Simulation summary

Compound, Space group, Case, Functional, Remark, Result
Ga2ScAlO6, R3, -, DFT (PBE), -, static dielectric constant 16.5
TiCl2F, P42/mmc, -, r2SCAN+U+rVV10, the magnetic order is undecided, largest atomic moment 0.68 μB; magnetisation 0.14 T; lead of parallel spins over the best other order 0.0 meV per magnetic atom
antifluorite Rb2Se, -, -1.2% isotropic strain within the (001) plane, DFT (PBEsol), -, longitudinal speed of sound in a polycrystal 2.780 km/s; transverse speed of sound in a polycrystal 1.451 km/s; elastic Debye temperature 139.9 K
TiPtAl, P63/mmc, -, DFT (r2SCAN), -, volume 15.2 Å³/atom
RaPdTl, P-62m, -, isotropic Eliashberg theory in PBEsol, -, superconducting temperature by isotropic Eliashberg theory 1.2 K
Ba2Sb2Se5, P-3m1, -, r2SCAN+rVV10, -, density 5.47 g/cm³; energy above competing phases 153 meV/atom; cohesive energy 3.73 eV/atom
Rh2MnIn, Fm-3m, -, DFT (r2SCAN), -, volume 15.3 Å³/atom
PdRh2TiTe6, P-31c, NM calculation, DFT (r2SCAN), -, density 7.64 g/cm³; cohesive energy 3.84 eV/atom; states at Fermi level 0.784 per eV per atom
Cs4ClF3, Pm-3m, -, DFT (r2SCAN), -, hole mass (harmonic mean over directions) 1.617 m_e
NaTiS2, R-3m, -, DFT (PBEsol), -, "density of states within about 0.2 eV of the Fermi level 0.594 states/eV per atom; mean Fermi velocity 3.237 10⁵ m/s; Drude plasma energy (mean over directions) 3.430 eV; Drude plasma energy (in the basal plane) 4.136 eV; Drude plasma energy (along c) 1.040 eV; resistivity times mean free path, ρλ (mean over directions) 16.26 10⁻¹⁶ Ω m²"
Cs3Fe2O4, Immm, -, r2SCAN+rVV10, -, formation energy -1.49 eV/atom
rock-salt TiC, Fm-3m, -1.6% isotropic strain within the (001) plane, DFT (PBEsol), -, "resistivity times mean free path, ρλ (along c) 22.79 10⁻¹⁶ Ω m²; energy relative to the unstrained cell 10.17 meV/atom; mean in-plane stress, positive in tension -10.85 GPa"
NbRuPtAl, P4mm, -, PET-MAD-S 1.6 (machine-learned potential), without LO-TO splitting, highest zone-center phonon frequency 333 cm-1
MoZrTiS6, -, nanosheet, hybrid DFT (HSE06), -, net magnetic moment 0.22 μB/atom
KYS2, R-3m, (0001) surface, DFT (r2SCAN), -, surface ionization energy 2.11 eV
Hf2GeO6, P42/mnm, -, DFT (PBE), -, net magnetic moment 0.00 μB/atom
CsPbBi, Imm2, -, HSE06 with spin-orbit coupling, -, excess of the least direct gap over the band gap by HSE06 with spin-orbit coupling 0.03 eV; narrowing of HSE06's band gap by spin-orbit coupling 0.13 eV
CsCl-type YZn, -, "(001) biaxial strain, ε_∥ = +2%, ε_⊥ = 0", DFT (r2SCAN), -, "density of states within about 0.2 eV of the Fermi level 0.886 states/eV per atom; mean Fermi velocity 3.938 10⁵ m/s; Drude plasma energy (mean over directions) 4.529 eV; Drude plasma energy (in the basal plane) 4.556 eV; Drude plasma energy (along c) 4.475 eV; resistivity times mean free path, ρλ (mean over directions) 11.39 10⁻¹⁶ Ω m²"
BaCaCd, I4mm, -, DFT (PBEsol), -, density 4.35 g/cm³; states at Fermi level 0.93 per eV per atom
CaCuAs, P63/mmc, -, hybrid DFT (HSE06), -, calculated band gap 0.64 eV
Cs2RbBiCl6, Fm-3m, -, PBE0@PBE, -, calculated band gap 5.66 eV
CaCl2, Fm-3m, -, DFT (PBEsol), -, lowest optical phonon at the zone centre (negative if imaginary) 160.6 cm⁻¹
WOBrCl, C2/m, -, r2SCAN+rVV10, -, net magnetic moment 0.00 μB/atom
U2PN, P63/mmc, -, r2SCAN+rVV10, -, density 11.81 g/cm³; energy above competing phases 238 meV/atom; cohesive energy 6.27 eV/atom; states at Fermi level 0.58 per eV per atom
K4BeP2, R-3m, -, HSEsol, -, calculated least direct gap 1.87 eV; density 1.72 g/cm³; energy above competing phases -52 meV/atom
TaZnAl, P4122, -, DFT (r2SCAN), -, density 10.13 g/cm³; energy above competing phases 10 meV/atom; cohesive energy 4.67 eV/atom; states at Fermi level 0.09 per eV per atom
MnCo3, P-6m2, -, MEAM (force field), -, lowest optical phonon at the zone centre (negative if imaginary) 96.11 cm⁻¹
B2 CoAl, -, -1% isotropic strain within the (001) plane, DFT (r2SCAN), -, volume 11.1 Å³/atom
ZrMn6Fe2Sn4, P6/mmm, -, DFT (r2SCAN), -, calculated band gap 0.00 eV
Rb2PbO3, Cmc21, -, r2SCAN+rVV10, -, net magnetic moment 0.00 μB/atom
Na2Ra, Fd-3m, -, DFT (r2SCAN), -, formation energy -0.01 eV/atom
BiNbS2, P63/mmc, -, DFT (r2SCAN), -, density 6.96 g/cm³; energy above competing phases 18 meV/atom; cohesive energy 4.61 eV/atom; states at Fermi level 0.16 per eV per atom